DFT results

At the r2SCAN+rVV10 level, rhombohedral Bi2Te3(0001) with a tetragonal Cu2ZnGeS4(001) overlayer shows an interface separation energy of 0.425 J/m², a shortest distance across the interface of 2.59 Å and a potential step due to the interface dipole of 0.369 eV.
At the r2SCAN+rVV10 level, a film of V$_3$Si (111) on Mg (0001) shows an interface separation energy of 2.28 J/m², a shortest distance across the interface of 2.74 Å and a Φ(V$_3$Si) − Φ(Mg) of 0.0406 eV.
According to r2SCAN+rVV10, a film of Ni$_3$Sn$_4$ (001) on TaNi$_2$ (112), coincidence cell 2 has an interface separation energy of 3.38 J/m², a shortest distance across the interface of 2.32 Å and a Φ(Ni$_3$Sn$_4$) − Φ(TaNi$_2$) of -0.164 eV.
At the r2SCAN+rVV10 level, a film of hexagonal NbN (10-11) on Sr$_2$NI (10-14) (remark: this method failed a lab check: work of separation) shows an interface separation energy of 1.87 J/m².
At the r2SCAN+rVV10 level, I41/amd YSi2(001) on Pm-3m ThRh3(100), fit 3 shows an interface separation energy of 5.59 J/m², a shortest distance across the interface of 2.29 Å and a Φ(YSi$_2$) − Φ(ThRh$_3$) of -0.222 eV.
At the r2SCAN+rVV10 level, Pnma TiSi(110) on P-43m Cu3TaS4(100) (remark: this method failed a lab check: work of separation) shows an interface separation energy of 1.09 J/m².
According to r2SCAN+rVV10, Ni(111) on Nb2C(01−12) (anti-CdI2 structure) (remark: this method failed its lab check) has a work of interfacial separation per unit area of 3.86 J/m², a work of adhesion W$_{ad}$ (at most 2γ_metal) of 3.86 J/m² and an equilibrium contact angle of 56 deg.
According to r2SCAN+rVV10, a film of BaO$_2$ (001) on SrO$_2$ (001) has an interface separation energy of 0.434 J/m², a shortest distance across the interface of 2.48 Å and a potential step due to the interface dipole of -0.0167 eV.
At the r2SCAN+rVV10 level, TiN(001) on MgTiO3(0001) (ilmenite structure) (remark: this method failed a lab check: a work of adhesion's change between two substrates) shows a work of interfacial separation per unit area of 0.91 J/m², a work of adhesion W$_{ad}$ (at most 2γ_metal) of 0.91 J/m² and an equilibrium contact angle of 119 deg.
According to r2SCAN+rVV10, a film of Ti$_5$Si$_3$ (0001) on Bi$_2$Te$_3$ (0001) (remark: this method failed a lab check: work of separation) has an interface separation energy of 2.12 J/m².
According to r2SCAN+rVV10, a film of CaGeN$_2$ (110) on Ga$_2$Te$_5$ (100) has an interface separation energy of 0.618 J/m², a shortest distance across the interface of 2.02 Å and a potential step due to the interface dipole of -0.504 eV.
At the r2SCAN+rVV10 level, a film of Nb$_2$Se (001) on Au (110) shows an interface separation energy of 1.40 J/m², a shortest distance across the interface of 2.69 Å and a Φ(Nb$_2$Se) − Φ(Au) of -1.45 eV.
At the r2SCAN+rVV10 level, a film of TlInS$_2$ (10-10) on BaO$_2$ (001) shows an interface separation energy of 0.339 J/m², a shortest distance across the interface of 2.51 Å and a potential step due to the interface dipole of 0.00577 eV.
According to r2SCAN+rVV10, a film of Ru (0001) on RuGa$_2$ (001) (remark: this method failed a lab check: work of separation) has an interface separation energy of 4.82 J/m².
According to r2SCAN+rVV10, a film of AlInP$_2$ (112) [zincblende (110)] on AgScO$_2$ (0001) has an interface separation energy of 1.68 J/m², a shortest distance across the interface of 1.80 Å and a potential step due to the interface dipole of 2.39 eV.
According to r2SCAN+rVV10, P213 CoSi(110) on F-43m GaSb(110) (remark: this method failed a lab check: work of separation) has an interface separation energy of 1.45 J/m².